DFT results

formula  symmetry  functional  total magnetic moment [μB/formula unit]
Sr4Al7Si16  P-43n  r2SCAN meta-GGA  0.00
NbTa₂S₆  #12  rev-vdW-DF2  0.00
Ce2ON  R-3m  r2SCAN meta-GGA  0.00
L12 YPd3  Pm-3m  BEEF-vdW  0.00
In₂CdGeN₄  #121  r2SCAN+rVV10  0.00
Ir₅Sr₂B₄  #69  r2SCAN meta-GGA  0.00
CuO  #131  r2SCAN meta-GGA  0.00
CsTl2AlF6  I4/mmm  r2SCAN meta-GGA  0.00
Sc2C  R-3m  r2SCAN meta-GGA  0.17
WKTe₂  #2  r2SCAN+rVV10  0.00
PuHBrCl  #160  r2SCAN+rVV10  0.00
Al₅Ga₂Co₈Y₉  #6  r2SCAN meta-GGA  0.03